{"formula": "K₂BeGeCl₆", "sg": "R3, no. 146", "xc": "DFT-r2SCAN", "volume of the conventional unit cell (hexagonal axes) [Å³]": 907.8, "number of atoms in the cell": 30}
{"formula": "Ruddlesden-Popper Ba₂SnO₄", "xc": "PET-OMAD-S (machine-learned potential)", "unit cell volume (14 atoms) [Å³]": 227.9, "volume per atom [Å³]": 16.28}
{"formula": "K2CuPdCl6", "sg": "Pc", "xc": "r²SCAN+rVV10", "unit-cell volume (20 atoms) [Å³]": 485.6}
{"formula": "Cr3Fe3SiAs2", "sg": "P-62m", "xc": "DFT-r2SCAN", "volume of the unit cell [Å³]": 119.2, "number of formula units Z": 1}